tetragonal V$_2$Fe$_3$ [I4/mmm] / r²SCAN / absorption of a small sphere in water (400 to 700 nm): 9.6 μm²/μm³ / absorption of a small sphere in water (700 to 1350 nm): 5.1 μm²/μm³
InP(100) with a Pd$_2$Ge overlayer / r2SCAN with HSE06 band edges (remark: this method failed a lab check: a barrier's change between two contacts on one III–V crystal; this method failed a lab check: a barrier's change between two nitrides or other such compounds on Si or Ge) / electron barrier: 0.45 eV / hole barrier: 0.89 eV
orthorhombic Mg$_8$CuIn$_2$ [Immm] / r²SCAN / quadrupole coupling size (In): 65.3 MHz / highest NQR line (In): 10.8 MHz
tetragonal IrNiCu$_2$(110) [P4mm], 5.5 Å film / r²SCAN / work function: 4.93 eV
YRhAl [Pnma] / r²SCAN / formation energy: -0.94 eV/atom
tetragonal La$_3$ZnIn$_2$ [P4/mmm] / r²SCAN / reflectance (450 nm): 57 % / reflectance (550 nm): 63 % / reflectance (633 nm): 58 % / reflectance (650 nm): 57 %
monoclinic ordered Ga$_{0.375}$Al$_{0.625}$P$_{0.625}$As$_{0.375}$ [Cm], neutral Ga-site vacancy (V$_{\mathrm{Ga}}$) (site 3 of 3), 32-atom cell, from the pure elements / GGA-PBEsol (remark: doubtful) / formation energy: 3.58 eV
BaAgO2 [Cmmm] / r²SCAN / theoretical band gap: 0.00 eV
Bi4Co6O19 [R3] / r2SCAN+U / mean Bader basin volume (Bi): 16.2 Å³ / mean Bader basin volume (Co): 6.4 Å³ / mean Bader basin volume (O): 11.0 Å³
hexagonal La$_3$AgSiSe$_7$ [P6$_3$] / r2SCAN+rVV10 / electrons' least distance to the next band, among the states near their edge: 0.37 eV / electron mass in the lightest direction: 0.69 mₑ / electron mass in the heaviest direction: 1.36 mₑ / distance from the electrons' edge to the other spin's: 0.00 eV / electrons' distance to the next band at their edge: 0.57 eV / holes' least distance to the next band, among the states near their edge: 0.00 eV
orthorhombic ordered Ba$_{0.5}$Sr$_{0.5}$Ga [Amm2] / r²SCAN / net magnetic moment: 0.10 μB/atom
CoAl3 [Cmcm], neutral Al vacancy (13-fold site), 24-atom cell / r²SCAN / mean outward shift of the defect site's first shell of neighbours: -0.026 Å / largest shift of a host atom: 0.188 Å
TaN [P-62m], at 600 K / r²SCAN / frequency below which heat is carried (50%): 152 cm-1 / frequency below which heat is carried (90%): 201 cm-1
rhombohedral ScZr$_4$Te$_8$ [R$\bar{3}$m] / r2SCAN+rVV10 / volume: 29.2 Å³/atom
tetragonal Ca$_5$Zn$_3$ [P4/mmm] / r²SCAN / bulk modulus: 28 GPa
KAmSe2 [R-3m] / r2SCAN+rVV10 / states at the Fermi level per eV per atom of its element (Am 6d): 0.065 / states at the Fermi level per eV per atom of its element (Am 5f): 1.81 / states at the Fermi level per eV per atom of its element (Se 4p): 0.30
Cu(110)/1L MoSSe (Se side down) / r2SCAN+rVV10 with HSE06 band edges (remark: this method failed a lab check: a barrier's change between two contacts, against spectra) / electron barrier: 0.701 eV / hole barrier: 1.246 eV
tetragonal Cu$_5$Zn$_2$Si [I4/mmm] / r²SCAN / absorption of a small sphere in water (400 to 700 nm): 22 μm²/μm³ / absorption of a small sphere in water (700 to 1350 nm): 3.0 μm²/μm³
Cs3Tl2AgBr9 [P-3m1] / r2SCAN+rVV10 / mean Bader charge (Cs): 0.87 e / mean Bader charge (Tl): 0.97 e / mean Bader charge (Ag): 0.58 e / mean Bader charge (Br): -0.57 e
triclinic ZnAl$_2$Te$_3$Se [P1] / r²SCAN / refractive indices for light polarised (at θ = 51° from z and φ = −62° from x): 2.624 / refractive indices for light polarised (at θ = 80° from z and φ = 36° from x): 2.641 / refractive indices for light polarised (at θ = 41° from z and φ = 137° from x): 2.669
monoclinic La$_2$MgTiO$_6$ [P2$_1$/c] / r²SCAN / band edge's slope at 300 K (valence edge at a fixed lattice): 0.30 meV/K / band edge's zero point shift (valence edge at a fixed lattice): 249 meV / band edge's shift at 300 K (valence edge at a fixed lattice): 294 meV
RhPdPt [P3m1] / r²SCAN (remark: metallic, and in good metals electrons carry most of the heat) / bulk over shear modulus: 2.32 / longitudinal sound speed: 4.60 km/s / transverse sound speed: 2.40 km/s / mean sound speed: 2.69 km/s / Debye temperature: 327 K / minimum lattice thermal conductivity: 0.87 W/(m K)
rhombohedral Ta$_7$Pt$_6$ [R$\bar{3}$m] / MACE-MPA-0 (machine-learned potential) (remark: without LO-TO splitting) / highest zone-center phonon frequency: 230 cm-1
tetragonal SrCoPdAs$_2$ [I$\bar{4}$m2] / r²SCAN / nearest neighbours (Co–As): 2.46 Å / nearest neighbours (Pd–As): 2.46 Å / nearest neighbours (Sr–As): 3.30 Å